DFT results

| formula | space group | theory | incompressibility [GPa] | experimental value |
|---|---|---|---|---|
| C$_{3}$H$_{5}$N$_{3}$S | P2$_{1}$/c | r2SCAN+rVV10 | 11 | - |
| orthorhombic Cs2NaAlSb2 | Ibam, No. 72 | r2SCAN+rVV10 | 19 | - |
| Sb2Se3S | Cm | PET-OMat-S+D3(BJ) (machine-learned potential) | 31 | - |
| MgHg3Te4 | Pmn21 | r2SCAN+rVV10 | 41 | - |
| La$_{3}$RuTe$_{2}$ | I4/mmm | r2SCAN+rVV10 | 53 | - |
| Ti$_{4}$CoPd | P4/mmm | DFT-r2SCAN | 147 | - |
| cadmium cyanamide (CdCN$_{2}$) | R$\bar{3}$m | DFT-r2SCAN | 99 | - |
| Sc$_{5}$HfRu$_{6}$ | Immm | DFT-r2SCAN | 161 | - |
| Sr$_{2}$CaIn$_{2}$Sb$_{4}$ | C2/m | MACE-MPA-0 (machine-learned potential) | 26 | - |
| kesterite Ag$_{2}$CdSnS$_{4}$ | - | r2SCAN+rVV10 | 60 | - |
| Li3NiIr5Zn | P1 | DFT-r2SCAN | 188 | - |
| Hf2GeC | P63/mmc | DFT-r2SCAN | 165 | - |
| RbVTe3 | C2221 | DFT-PBEsol | 22 | - |
| Sr$_{2}$LaFe$_{2}$O$_{7}$ | I4/mmm | r2SCAN+U | 151 | - |
| SrNi$_{4}$C$_{2}$ | Cmmm | DFT-r2SCAN | 116 | - |
| NbRh$_{5}$Ga$_{4}$ | P4/mmm | DFT-r2SCAN | 220 | - |
| Ca$_{4}$SiP$_{4}$ | P$\bar{4}$3n | DFT-r2SCAN | 61 | - |
| Li$_{3}$BiO$_{4}$ | P4$_{2}$/mnm | DFT-r2SCAN | 92 | - |
| SrMnRhGe$_{2}$ | I$\bar{4}$m2 | DFT-r2SCAN | 78 | - |
| CaAg$_{3}$In$_{2}$ | C2/m | DFT-r2SCAN | 64 | - |
| BeCdSiO$_{4}$ | I$\bar{4}$ | SevenNet-0+D3(BJ) (machine-learned potential) | 105 | - |
| Zr$_{3}$Ni$_{2}$Si$_{3}$Ge | Cm | PET-OMat-S (machine-learned potential) | 147 | - |
| C$_{26}$H$_{26}$O$_{2}$N$_{10}$S$_{14}$ | P$\bar{1}$ | r2SCAN+D4 | 12 | - |
| antifluorite beryllium carbide | - | DFT-r2SCAN | 207 | - |
| orthorhombic palladium monogermanide | - | DFT-r2SCAN | 137 | - |
| Tutton's salt K$_{2}$Fe(SO$_{4}$)$_{2}$·6H$_{2}$O | - | r2SCAN+U | 27 | - |
| Nb$_{5}$As$_{3}$ | Pnma | DFT-r2SCAN | 187 | - |
| Hf$_{2}$MnPt$_{9}$ | P4/mmm | DFT-PBEsol | 252 | - |
| Pb$_{2}$Sn$_{3}$HgSe$_{6}$ | Cm | DFT-PBEsol | 55 | - |
| Ba$_{2}$IrSbN | P4/mmm | r2SCAN+rVV10 | 67 | - |
| Li7VAl7Si8 | F-43m | DFT-r2SCAN | 66 | - |
| chalcopyrite cadmium germanium arsenide | I$\bar{4}$2d | DFT-r2SCAN | 61 | bulk modulus 70 GPa |